Simulation summary

Compound  Space group  Case  Theory  Result  experiment
rutile-type O2Si  -  at 16 gigapascals  LDA  lowest Γ-point phonon frequency excluding acoustic modes (imaginary reported as negative) 195.4 1/cm; direction-averaged CLTE at 300 K 2.557 10⁻⁶/K; linear thermal expansion coefficient perpendicular to the c axis at 300 K 2.782 10⁻⁶/K; linear expansion coefficient α_∥c at 300 K 2.108 10⁻⁶/K; Grüneisen coefficient at a temperature of 300 K 1.003; isobaric heat capacity at 300 K 39.15 J/(mol K)  O2Si (stishovite, P42/mnm) at ambient pressure: linear thermal expansion coefficient = 8 10⁻⁶/K (along a, 291 to 773 K), linear thermal expansion coefficient = 4.1 10⁻⁶/K (along c, 298 to 673 K), Grüneisen parameter = 1.13 (298 K, ultrasonic pulse), heat capacity = 42.2 J/(mol K) (298 K, assessed from experimental data)
fluorite CaF2  -  -  PBEsol  direction-averaged CLTE at 300 K 18.25 10⁻⁶/K; Grüneisen coefficient at a temperature of 300 K 1.759; isobaric heat capacity at 300 K 67.53 J/(mol K); entropy S at T = 298.15 K 68.82 J/(mol K)  linear thermal expansion coefficient = 19.5 10⁻⁶/K (293 K), Grüneisen parameter = 1.7 (fluorite), heat capacity = 67.03 J/(mol K), standard entropy = 68.87 J/(mol K)
B2LaN3  No. 8  -  PBEsol, harmonic, at constant volume  constant-volume heat capacity at 298 K (PBEsol, harmonic approximation) 84.0 J/(mol K)  -
GaBP2  P-4m2  -  PBEsol  entropy S at T = 298.15 K 73.64 J/(mol K)  -
CsCl-type CuSc  -  -  PET-OMAD-S (machine-learned potential)  direction-averaged CLTE at 300 K 13.72 10⁻⁶/K; Grüneisen coefficient at a temperature of 300 K 1.554; isobaric heat capacity at 300 K 48.56 J/(mol K); entropy S at T = 298.15 K 74.00 J/(mol K)  -
Bi2O7Se2Th3  No. 164  -  r2SCAN+rVV10, harmonic, at constant volume  C_V(298 K) from r2SCAN harmonic phonons 302 J/(mol K)  -
CMgN2  No. 166  -  PBEsol, harmonic  ratio of upper to lower edge frequency of the lowest phonon band gap (PBEsol, 1 if no gap) 1.24; phonon zero-point energy (ZPE) with the PBEsol functional 108.5 meV atom⁻¹; phonon entropy at 298 K calculated with the PBEsol functional 58.4 J/(mol K)  -
Ta2FeNiH6  Amm2  element: H  a learned potential, harmonic, on a structure that the potential relaxed and DFT didn't  upper-to-lower edge frequency ratio of the lowest phonon band gap (machine-learning potential, 1 if no gap) 1.54; zero-point energy from a machine-learned potential 135.0 meV atom⁻¹; vibrational entropy at 298 K from a machine-learning potential 149 J/(mol K); H-projected average phonon frequency ⟨ω⟩ (ML potential) 1100 1/cm; rms displacement of H along one axis at 298 K from a machine-learned potential 0.142 angstrom  -